Calculated properties

| Formula | Theory | Remark | Electron barrier [eV] | Hole barrier [eV] |
|---|---|---|---|---|
| cubic Na₂S(110) with a cubic Cu₁₅Si₄(110) overlayer | r²SCAN+rVV10 with HSE06 band edges | this method failed a lab check: a barrier's change between two metals on one substrate | 0.76 | 2.83 |
| 6H-SiC(0001̄) with a Zr₃Cu₄Si₂ overlayer | r²SCAN with HSE06 band edges | this method failed its lab check | 0.57 | 2.34 |